Computed values

Within r²SCAN, the Bi₂Ir₃Fe₃V₄Ti₆ (001) surface in I4̄m2 (remark: on (001), next to V) is found to have a dissociative adsorption barrier of gas-phase H₂ (r2SCAN) of 0.97 eV, a ΔE‡_diss(H₂*, r²SCAN) of 1.21 eV and a r²SCAN transition state energy for dissociative chemisorption of H₂ of 0.97 eV.

Within r²SCAN, the Chevrel-phase Mo₆NdS₈ (101̄1) surface (remark: on (10−11), next to Mo and S) is found to have a dissociative adsorption barrier of gas-phase H₂ (r2SCAN) of 0.44 eV, a ΔE‡_diss(H₂*, r²SCAN) of 0.76 eV and a r²SCAN transition state energy for dissociative chemisorption of H₂ of 0.44 eV.

Within r²SCAN, the half-Heusler NiScSb (100) surface in F4̄3m (remark: on (100), with the saddle 0.76 eV below the gas) is found to have a dissociative adsorption barrier of gas-phase H₂ (r2SCAN) of 0 eV.

The (103) surface of ScTi2N2 in Immm was studied in the study of a molecule's splitting in DFT (r²SCAN, on a path from the gas that only a learned potential relaxed) (remark: on (103)), where its dissociative adsorption barrier of gas-phase H₂ (r2SCAN) equals 0 eV.